HLE17 predicts that BaB2SiS6 in P1 (remark: doubtful) has a hole mass (harmonic mean over directions) of 3.398 m_e.
r2SCAN meta-GGA gives In7Pd2Ca in I4/mmm a bulk modulus of 65 GPa.
r2SCAN meta-GGA predicts that Sn3PtRh4La2 in P-4m2 has an interband ε2 (0.5 eV) of 70, an interband ε2 (0.75 eV) of 38, an interband ε2 (1 eV) of 37, an interband ε2 (1.25 eV) of 30, an interband ε2 (1.5 eV) of 25 and an interband ε2 (2 eV) of 17.
r2SCAN meta-GGA gives Bi3Ti13 in Amm2 a states at Fermi level with spin-orbit coupling of 0.57 per eV per atom.
r²SCAN + SOC predicts that BiYO3 in Pnma has a valence spin splitting of 0.00 meV, a valence spin splitting coefficient α of 0.00 eV Å, a conduction spin splitting of 0.00 meV and a conduction spin splitting coefficient α of 0.00 eV Å.
r2SCAN meta-GGA predicts that MgCuYSe3 in Cmcm has a field gradient Vzz (Y) of 2.92 ×10²¹ V/m², a field gradient's asymmetry (Y) of 0.05, a field gradient Vzz (Cu) of 1.39 ×10²¹ V/m², a field gradient's asymmetry (Cu) of 0.30, a quadrupole coupling size (Cu) of 7.39 MHz and a highest NQR line (Cu) of 3.75 MHz.
r²SCAN + SOC gives Zn4CoTi5 in P4/mmm an orbital moments (spins along c, Co) of 0.036 μB and an orbital moments (spins along a, Co) of 0.040 μB.
r2SCAN meta-GGA gives In2GeS4 in Pnma (T/K = 600) a cubic forces at classical thermal displacements percent of harmonic of 26, a four phonon percent of heat carrying phonons scattering of 11 and a tunnelling percent of conductivity of 20.
r2SCAN meta-GGA predicts that EuB2O4 in Pbcn has an other spins edge below the valence band top of 5.23 eV and an other spins edge above the conduction band bottom of 0.21 eV.
Boltzmann equation in the hybrid HSE06 gives spinel In2ZnO4 a share of the lattice thermal conductivity that is tunnelling between modes at 300 K by the Boltzmann equation in HSE06 of 2.60 %, a ratio of the best direction's lattice thermal conductivity to the worst's at 300 K by the Boltzmann equation in HSE06 of 1.00, a lattice thermal conductivity in HSE06 at 300 K in the worst direction of 17.0 W/(m K), a mean width of the phonons, as a share of their frequency, at 300 K by the Boltzmann equation in HSE06 of 1.61 % and a mean lattice thermal conductivity at 300 K by the Boltzmann equation in HSE06 of 16.98 W/(m K).
r2SCAN meta-GGA predicts that AlZn2AgO4 in I-42m has a net magnetic moment of 0.0 μB per atom.
r2SCAN meta-GGA gives TlNaRb2F6 in Fm-3m a gap slope with pressure of 53.6 meV/GPa, a calculated gap slope with log volume of -2.27 eV, a calculated least direct gap slope with log volume of -2.27 eV and a hydrostatic bulk modulus of 42.4 GPa.
r²SCAN+rVV10 gives BiPt2BaSb in P2_1/m a volume of 25 Å³ per atom.
r²SCAN+U+rVV10 predicts that Rb2Fe2Cl7 in C2/m has a formation energy of -1.5 eV per atom.
DFT (PBEsol) predicts that Mo2AsP in Pmm2 (4 + 4 superlattice) has a density of states within about 0.4 eV of the Fermi level of 0.444 states/eV per atom.
r2SCAN meta-GGA gives Al3ZnZr2 in P6_3/mmc a log moment slope with log volume of 11.1.
r2SCAN meta-GGA gives TiZr2MgN in P4/mmm (remark: metallic, and in good metals electrons carry most of the heat) a bulk over shear modulus of 1.74, a longitudinal sound speed of 6.78 km/s, a transverse sound speed of 3.87 km/s, a mean sound speed of 4.30 km/s, a Debye temperature of 496 K and a minimum lattice thermal conductivity of 1.2 W/(m K).
r²SCAN+D3(BJ) predicts that Pt2ZrS6 in C2/m (uniaxially strained by -1.5% along [010]) has a calculated band gap of 1.1 eV.
r2SCAN meta-GGA predicts that AlPtPdLa in R3m has a formation energy of -1.1 eV per atom.
r2SCAN meta-GGA gives Ga2Cu4MnSc in P4/mmm an absorption of a small sphere in water (400 to 700 nm) of 17 μm²/μm³ and an absorption of a small sphere in water (700 to 1350 nm) of 5.3 μm²/μm³.
r2SCAN meta-GGA gives Ni6Lu3Si2 in Im-3m (remark: metallic, and in good metals electrons carry most of the heat) a bulk over shear modulus of 1.68, a longitudinal sound speed of 5.06 km/s, a transverse sound speed of 2.92 km/s, a mean sound speed of 3.24 km/s, a Debye temperature of 396 K and a minimum lattice thermal conductivity of 1.0 W/(m K).
AM05 gives tetragonal TiSnO3 an elastic constant C13 of 54.54 GPa, an elastic constant C33 of 50.22 GPa, an elastic constant C44 of 30.02 GPa, a Poisson's ratio (Hill average) of 0.269, a longitudinal speed of sound in a polycrystal of 4.732 km/s and a transverse speed of sound in a polycrystal of 2.660 km/s.
HSE06 + SOC gives electrons in Cs2Te in Pnma a Seebeck coefficient at 900 K (doping 1e+18 per cm³) of -484 μV/K, a Seebeck coefficient at 900 K (doping 1e+19 per cm³) of -290 μV/K and a Seebeck coefficient at 900 K (doping 1e+20 per cm³) of -125 μV/K.
r2SCAN meta-GGA gives SrNiGe2 in Cmcm (+2.4% biaxial strain in the (010) plane) a volume of 20 Å³ per atom.